Rb4KH5 (space group R-3m) / DFT (LDA) / wavenumber of the lowest-lying optical phonon at the Brillouin zone centre (negative if imaginary): 32.04 cm⁻¹
Pb3HgTe4 (space group C2/m) / DFT-PBEsol / wavenumber of the lowest-lying optical phonon at the Brillouin zone centre (negative if imaginary): 17.57 cm⁻¹